{"formula": "Mg4Te3S", "sg": "Pmm2", "xc": "r²SCAN and r²SCAN+rVV10", "remark": "signs depend on the cell's orientation", "electrons' part of the Pockels coefficient (r13) [pm/V]": -1.26, "electrons' part of the Pockels coefficient (r51) [pm/V]": -1.26, "electrons' part of the Pockels coefficient (r42) [pm/V]": 1.15, "electrons' part of the Pockels coefficient (r23) [pm/V]": 1.15, "electrons' part of the Pockels coefficient (r33) [pm/V]": -0.03}